Simulation summary

Task: estimate the r2SCAN result for MgGeP2 (I-42d, #122).
Answer: softest optical mode frequency at q = 0 (negative if unstable) 115.5 cm^-1, average linear thermal expansion coefficient at 300 K 4.076 ppm/°C, Grüneisen γ(300 K) 0.537, Cp (300 K) 86.76 J/(mol K) and S_298.15 100.52 J/(mol K)

Q: What does PBEsol give for BaMg2SbBi (P3m1, #156)?
A: The softest optical mode frequency at q = 0 (negative if unstable) is 59.56 cm^-1, the average linear thermal expansion coefficient at 300 K is 13.94 ppm/°C, the α_⊥c(300 K) is 12.19 ppm/°C, the α_c at 300 K is 17.43 ppm/°C, the Grüneisen γ(300 K) is 1.275 and the Cp (300 K) is 121.75 J/(mol K).

Task: estimate the r2SCAN result for TaNiGe (tantalum nickel germanide) (Pnma, #62).
Answer: softest optical mode frequency at q = 0 (negative if unstable) 70.55 cm^-1, average linear thermal expansion coefficient at 300 K 8.346 ppm/°C, Grüneisen γ(300 K) 1.945, Cp (300 K) 71.67 J/(mol K) and S_298.15 95.64 J/(mol K)

Task: estimate the r2SCAN result for MgSc2HfO6 (R-3).
Answer: softest optical mode frequency at q = 0 (negative if unstable) 138.2 cm^-1, average linear thermal expansion coefficient at 300 K 6.204 ppm/°C, Grüneisen γ(300 K) 0.818, Cp (300 K) 189.2 J/(mol K) and S_298.15 165.8 J/(mol K)

Q: What does PBEsol give for RbCu4S3 (rubidium copper sulfide) (P4/mmm, #123)?
A: The softest optical mode frequency at q = 0 (negative if unstable) is 61.80 cm^-1, the average linear thermal expansion coefficient at 300 K is 28.70 ppm/°C, the Grüneisen γ(300 K) is 1.960, the Cp (300 K) is 200.48 J/(mol K) and the S_298.15 is 310.56 J/(mol K).

Q: What does r2SCAN give for HfSSe (Pnma, #62)?
A: The softest optical mode frequency at q = 0 (negative if unstable) is 64.14 cm^-1, the average linear thermal expansion coefficient at 300 K is 9.935 ppm/°C, the Grüneisen γ(300 K) is 1.357, the Cp (300 K) is 70.65 J/(mol K) and the S_298.15 is 99.57 J/(mol K).

Q: What does PBEsol give for BTaO4 (I41/amd)?
A: The softest optical mode frequency at q = 0 (negative if unstable) is 152.7 cm^-1, the average linear thermal expansion coefficient at 300 K is 2.846 ppm/°C, the α_⊥c(300 K) is 2.837 ppm/°C, the α_c at 300 K is 2.865 ppm/°C, the Grüneisen γ(300 K) is 0.876 and the Cp (300 K) is 90.18 J/(mol K).

Q: What does PET-OMAD-S (machine-learned potential) give for RbScSe2 (rubidium scandium selenide) (R-3m, #166)?
A: The softest optical mode frequency at q = 0 (negative if unstable) is 74.96 cm^-1, the average linear thermal expansion coefficient at 300 K is 17.53 ppm/°C, the α_⊥c(300 K) is 13.24 ppm/°C, the α_c at 300 K is 26.11 ppm/°C, the Grüneisen γ(300 K) is 1.469 and the Cp (300 K) is 98.32 J/(mol K).